First-principles data

formula  space group  system  theory  remark  S (300 K, doping 1e+18 cm⁻³) [μV/K]  S (300 K, doping 1e+19 cm⁻³) [μV/K]  S (300 K, doping 1e+20 cm⁻³) [μV/K]  S (300 K, doping 1e+21 cm⁻³) [μV/K]
AuNb(PO$_{4}$)$_{2}$  #12  valence-band holes  HSE06 with spin–orbit coupling  The holes are so heavy that they may hop rather than move in bands, which the calculation assumes  748  550  352  156
Ba$_{2}$LaAg$_{5}$S$_{6}$  #12  valence-band holes  HSE06 with spin–orbit coupling  -  508  314  142  49